First-principles data

| crystal | space group | theory | result |
|---|---|---|---|
| Au₇Sn₂C | P1̄, #2 | r²SCAN | cell volume V 1525 Å³; number of atoms in the cell 80; volume per atom 19.06 Å³ |
| Cs₃SrCa₂Bi₃ | Pmmn, #59 | PBE | cell volume V 865.4 Å³; number of formula units Z 2 |
| TaPdPt₃ | C2/c, #15 | r²SCAN | cell volume V (20 atoms) 309.0 Å³ |
| Ag₃Sc₃SnSe₈ | R3̄m, #166 | r²SCAN | cell volume V (hexagonal axes) 1053 Å³; number of atoms in the cell 45 |
| Sc₄PTeSeS | P2/m, #10 | PET-OMAD-S (machine-learned potential) | cell volume V (8 atoms) 157.8 Å³; volume per atom 19.72 Å³ |
| NbCoAg | P6₃/mmc, #194 | r²SCAN | cell volume V 91.51 Å³; number of formula units Z 2 |
| CaTi₂O₄ | Cmcm, #63 | PET-OMat-S (machine-learned potential) | cell volume V 306.4 Å³; number of atoms in the cell 28; volume per atom 10.94 Å³ |
| Mn4RhBi4 | P63/mmc | r²SCAN | cell volume V (Z = 2) 404.3 Å³ |
| Na₂Al(CO₃)(PO₄) | P2₁/m, #11 | r²SCAN | cell volume V (24 atoms) 285.4 Å³ |
| khatyrkite (Al₂Cu) | - | OFR2 | cell volume V 171.9 Å³; number of atoms in the cell 12; volume per atom 14.32 Å³ |
| Ba₂InBS₅ | Pmc2₁, #26 | r²SCAN | cell volume V 473.0 Å³; number of atoms in the cell 18; volume per atom 26.28 Å³ |
| GaNb₃N₆ | Pna2₁, #33 | r²SCAN | cell volume V 473.2 Å³; number of formula units Z 4 |
| AgUF₆ | R3̄, #148 | r2SCAN+U | cell volume V (hexagonal axes, 24 atoms) 424.3 Å³; volume per atom 17.68 Å³ |
| HfTiNb2Ge8 | C222 | PET-OMat-S (machine-learned potential) | cell volume V 402.5 Å³; number of formula units Z 2 |
| InGa₂AlAs₄ | I4̄2m, #121 | PBEsol | cell volume V 384.6 Å³; number of formula units Z 2 |
| In₆P₂AsSb₃ | P3m1, #156 | HISS | cell volume V (12 atoms) 359.7 Å³ |